First-principles data

Crystal & Space group & Theory & Cell volume [Å³] & Number of formula units Z & Volume per atom [Å³] \\
\hline
orthorhombic LaCuAu$_{2}$ & Cmcm & r2SCAN & 345.2 & 4 & 21.57 \\